Calculated properties

SevenNet-l3i5 (machine-learned potential) predicts that CaO6RuZn3 (R-3c) has a unit cell volume (hexagonal axes, Z = 6) of 830.0 Å³.

r2SCAN meta-GGA predicts that KNiFeF6 (P42/mmc) has a cell volume V of 243.4 Å³, a number of atoms in the cell of 18 and a volume per atom of 13.52 Å³.

r2SCAN meta-GGA gives NiRhScSi3 (I4/mmm) a unit cell volume of 356.4 Å³ and a number of atoms in the cell of 24.

PET-MAD-S 1.6 (machine-learned potential) predicts that LuF3 (P-3m1) has a conventional cell volume of 54.91 Å³ and a number of atoms in the cell of 4.

PET-OMat-S (machine-learned potential) gives Co (Im-3m) a unit cell volume (2 atoms) of 22.02 Å³.

HSE06 hybrid DFT predicts that Ga2Se3 (Cm) has a unit cell volume (20 atoms) of 565.9 Å³ and a volume per atom of 28.30 Å³.

SOGGA predicts that GaMg7 (Fm-3m) has a unit cell volume of 685.4 Å³ and a number of atoms in the cell of 32.

r2SCAN meta-GGA predicts that Ba3O6W (C2/m) has a conventional cell volume (20 atoms) of 338.9 Å³ and a volume per atom of 16.95 Å³.

DFT-LDA predicts that SnCN2H5I2Br (Pm) has a cell volume V of 221.9 Å³ and a number of formula units Z of 1.

HISS gives Ba5Mg (Cmmm) a conventional cell volume of 697.7 Å³ and a number of atoms in the cell of 12.

r2SCAN meta-GGA gives NO4Ta3 (P2_1/m) a unit cell volume (48 atoms) of 535.7 Å³.

PET-OMAD-S+D3(BJ) (machine-learned potential) predicts that Al2GaTe3 (C2/m) has a conventional cell volume of 673.9 Å³ and a number of formula units Z of 4.

PBE0 predicts that AsBiSr2Zn (Cmc2_1) has a unit cell volume of 623.8 Å³ and a number of formula units Z of 4.

PET-OMat-S (machine-learned potential) gives FeCoNi2 (Pmm2) a cell volume of 87.90 Å³ and a number of atoms in the cell of 8.

r2SCAN meta-GGA gives BaAl2TiO6 (R32) a conventional cell volume (hexagonal axes) of 323.5 Å³ and a number of formula units Z of 3.

DFT (PBEsol) gives CsPbCO3F (P-6m2) a cell volume V of 124.2 Å³ and a number of formula units Z of 1.

r2SCAN meta-GGA gives CrFe4Pt (F-43m) a conventional cell volume (24 atoms) of 308.9 Å³.

r2SCAN meta-GGA predicts that CuFeSe4 (P2/m) has a unit-cell volume of 117.2 Å³ and a number of formula units Z of 1.

DFT (PBE) gives Ni2O3 (R-3c) a unit cell volume (hexagonal axes, Z = 6) of 274.3 Å³.

r2SCAN-L predicts that CuSnY (P4/nmm) has a volume of the unit cell (6 atoms) of 132.6 Å³.

r2SCAN meta-GGA predicts that Co3Si (Pm-3m) has a unit cell volume (4 atoms) of 43.44 Å³.

r2SCAN+rVV10 predicts that F3H3K2Si (R3m) has a volume of the unit cell (hexagonal axes) of 360.7 Å³ and a number of formula units Z of 3.

r2SCAN meta-GGA gives Hf2NSc (P6_3/mmc) a cell volume (Z = 2) of 141.4 Å³.

r2SCAN+rVV10 gives AuTaWTe5 (P1) a conventional cell volume of 2374 Å³ and a number of atoms in the cell of 80.

vdW-DF2 gives ZrNBr (Pmmn) a volume of the unit cell (6 atoms) of 139.1 Å³.

HSE06 hybrid DFT gives Hg3S4Zn (Cm) a unit cell volume of 389.2 Å³ and a number of formula units Z of 2.

vdW-DF-C09 gives AsBr4Li (R-3m) a cell volume V (hexagonal axes, Z = 3) of 435.9 Å³.

HSE06 hybrid DFT predicts that CGe2Mo2Sn (I-4m2) has a volume of the unit cell (Z = 2) of 229.5 Å³ and a volume per atom of 19.13 Å³.

r2SCAN+U gives Cl6CoCsPu (C2) a unit-cell volume of 622.1 Å³ and a number of atoms in the cell of 18.

r2SCAN meta-GGA gives BeCo2Re2Si (Cmcm) a volume of the conventional unit cell of 264.5 Å³, a number of atoms in the cell of 24 and a volume per atom of 11.02 Å³.

PET-OMat-S (machine-learned potential) gives NiPtRu6Si4 (Pm) a cell volume of 158.0 Å³ and a number of atoms in the cell of 12.

DFT (PBEsol) gives AgSc4Zr (P4/mmm) a volume of the conventional unit cell of 132.1 Å³, a number of formula units Z of 1 and a volume per atom of 22.01 Å³.